Calculated properties

Calculations on orthorhombic ordered Ba$_{0.5}$Ca$_{0.5}$ZrO$_{3}$ in Imm2, no. 44 with DFT-r2SCAN yield a unit-cell volume of 279.6 Å³ and a number of atoms in the cell of 20.

Calculations on hexagonal vanadium diboride with PET-MAD-S 1.6 (machine-learned potential) yield a unit-cell volume (Z = 1) of 23.16 Å³.

With DFT-r2SCAN, we obtain for trigonal Hf$_{3}$VIn$_{2}$C$_{2}$ in P3m1, no. 156 a unit-cell volume of 133.2 Å³, a number of atoms in the cell of 8 and a volume per atom of 16.65 Å³.

Calculations on SrBeSiO4 in I-4 with DFT-r2SCAN yield a unit-cell volume of 175.3 Å³ and a number of formula units Z of 2.